Computed values

r²SCAN+rVV10 gives CeK4La3Te8 (space group No. 166) a principal component of the electric field gradient at the lanthanum site of 1.76 ×10²¹ V/m², a La-site field-gradient asymmetry parameter of 0.13, an absolute value of eQV_zz/h at the lanthanum nucleus of 8.75 MHz and a max. NQR freq. (La) of 1.87 MHz.

DFT-r2SCAN gives NiRhIr2 (space group C2/m) a principal component of the electric field gradient at the nickel site of 0.78 ×10²¹ V/m², an absolute value of eQV_zz/h at the nickel nucleus of 3.05 MHz, a max. NQR freq. (Ni) of 1.61 MHz and a Rh-site field-gradient asymmetry parameter of 0.98.

DFT-r2SCAN predicts that La2MgPd3Sb4 (space group No. 115) has a principal component of the electric field gradient at the lanthanum site of 4.81 ×10²¹ V/m², a La-site field-gradient asymmetry parameter of 0.08, an absolute value of eQV_zz/h at the lanthanum nucleus of 23.9 MHz, a max. NQR freq. (La) of 5.13 MHz, a principal component of the electric field gradient at the magnesium site of -0.45 ×10²¹ V/m² and a Mg-site field-gradient asymmetry parameter of 0.00.

DFT-r2SCAN gives RaSrAm2O6 (space group P21/m) a principal component of the electric field gradient at the radium site of -8.27 ×10²¹ V/m², a Ra-site field-gradient asymmetry parameter of 0.80, a principal component of the electric field gradient at the strontium site of -7.63 ×10²¹ V/m², a Sr-site field-gradient asymmetry parameter of 0.29, an absolute value of eQV_zz/h at the strontium nucleus of 56.3 MHz and a max. NQR freq. (Sr) of 9.32 MHz.